First-principles data

With r2SCAN, we obtain for BHTi (Cmcm) an enthalpy of formation of -0.7 eV atom⁻¹.